First-principles data

Task: estimate the DFT-r2SCAN result for Ti2Tl3 (space group Fdd2).
Answer: cell volume (Z = 8) 859.6 Å³ and volume per atom 21.49 Å³

Q: What does r²SCAN+D3(BJ) give for Ga6Te5Se (space group Cm, #8)?
A: The cell volume is 707.9 Å³ and the number of atoms in the cell is 24.

Q: What does LAK give for TiGeP2O (space group Cc)?
A: The cell volume is 445.7 Å³, the number of formula units Z is 4 and the volume per atom is 22.28 Å³.

Task: estimate the HSEsol result for MgHgCd2Se4 (space group I-42m).
Answer: cell volume 440.2 Å³ and number of atoms in the cell 16

Task: estimate the HSE06+D3 result for W2Br3Cl3 (space group P-62m, #189).
Answer: cell volume 205.0 Å³ and number of formula units Z 1

Q: What does DFT-PBEsol give for Sn2AgNi (space group P21/m, #11)?
A: The cell volume (8 atoms) is 148.8 Å³ and the volume per atom is 18.60 Å³.

Task: estimate the PBE+D3(BJ) result for AlBNP (space group Pmm2, #25).
Answer: cell volume (Z = 2) 96.51 Å³

Task: estimate the vdW-DF-C09 result for alpha-Ta2C.
Answer: cell volume 40.96 Å³ and number of atoms in the cell 3

Task: estimate the rVV10 result for RbClO3 (space group R3m, #160).
Answer: cell volume (hexagonal axes, 15 atoms) 255.8 Å³

Task: estimate the DFT-PBEsol result for HgPtNbLi (space group F-43m, #216).
Answer: cell volume 251.7 Å³ and number of atoms in the cell 16

Task: estimate the PBE+U result for NiCsSO4 (space group Pnma, #62).
Answer: cell volume 536.5 Å³ and number of formula units Z 4

Q: What does r²SCAN+D3(BJ) give for Rh3Hf (space group Pm-3m, #221)?
A: The cell volume (Z = 1) is 59.28 Å³.

Task: estimate the DFT-r2SCAN result for Ga2CuAuO4 (space group P-6m2, #187).
Answer: cell volume 91.70 Å³ and number of atoms in the cell 8

Q: What does DFT-HSE06 give for TiAg2Cs2S4 (space group P42/mcm, #132)?
A: The cell volume (18 atoms) is 517.3 Å³.

Q: What does DFT-r2SCAN give for Cu3Au-type Cu3Pt?
A: The cell volume (4 atoms) is 50.21 Å³.

Task: estimate the OFR2 result for Sn2MgP2 (space group R-3m, #166).
Answer: cell volume (hexagonal axes, Z = 3) 326.6 Å³ and volume per atom 21.78 Å³

Task: estimate the PET-MAD-S 1.6 (machine-learned potential) result for In3BN4 (space group Imm2).
Answer: cell volume (Z = 2) 213.6 Å³ and volume per atom 13.35 Å³

Task: estimate the PET-OMat-S (machine-learned potential) result for W4Mo4CoNi (space group P1).
Answer: cell volume (Z = 1) 151.0 Å³ and volume per atom 15.10 Å³

Task: estimate the DFT-PBE result for Ga3ZrIr4 (space group Im-3m, #229).
Answer: cell volume 244.3 Å³, number of formula units Z 2 and volume per atom 15.27 Å³

Q: What does r²SCAN-L give for NiTa5 (space group P4/mmm, #123)?
A: The cell volume (Z = 1) is 101.8 Å³ and the volume per atom is 16.97 Å³.

Q: What does PET-OMat-S (machine-learned potential) give for Ag3Cu2NiIn2 (space group Amm2)?
A: The cell volume is 262.7 Å³, the number of atoms in the cell is 16 and the volume per atom is 16.42 Å³.

Q: What does r²SCAN+rVV10 give for Co5SiP2 (space group Amm2, #38)?
A: The cell volume (16 atoms) is 188.0 Å³.

Q: What does MACE-MPA-0 (machine-learned potential) give for FePt2Ni (space group P4/mmm)?
A: The cell volume (Z = 1) is 55.12 Å³.

Task: estimate the PET-MAD-S 1.6 (machine-learned potential) result for Zn2SnSiP4 (space group I-4).
Answer: cell volume 331.8 Å³ and number of atoms in the cell 16

Q: What does DFT-r2SCAN give for PtAgF6 (space group P-1, #2)?
A: The cell volume is 108.9 Å³ and the number of formula units Z is 1.

Task: estimate the DFT-r2SCAN result for Cu10BaP4 (space group C2/m, #12).
Answer: cell volume (60 atoms) 856.2 Å³

Q: What does DFT-r2SCAN give for ThY4N5 (space group C2/m, #12)?
A: The cell volume (20 atoms) is 304.8 Å³.

Task: estimate the DFT-r2SCAN result for ScPS2Se2 (space group C2).
Answer: cell volume 302.6 Å³, number of formula units Z 2 and volume per atom 25.21 Å³

Q: What does MEAM (force field) give for Ti (space group P6/mmm, #191)?
A: The cell volume is 53.25 Å³ and the number of atoms in the cell is 3.

Task: estimate the DFT-r2SCAN result for CrPt11Ge24 (space group P2/m).
Answer: cell volume (36 atoms) 634.7 Å³

Task: estimate the DFT (LDA) result for rock-salt YSb.
Answer: cell volume (Z = 4) 222.6 Å³ and volume per atom 27.82 Å³

Task: estimate the DFT-PBEsol result for TiNbN2 (space group P4/mmm).
Answer: cell volume 39.79 Å³ and number of formula units Z 1